crystal	space group	case	experimental value	functional	result
LiTi2Cl6	R3	element: Ti	-	PBEsol+U+V (U and V by linear response)	largest magnetic moment on any atom calculated with PBEsol+U+V 1.49 μ_B
rhombohedral BaTiO3	R3m	+0.5% biaxial strain in the (0001) plane	unstrained BaTiO3 (tetragonal, P4mm): band gap = 3.2 eV	r²SCAN	computed electronic band gap 2.8 eV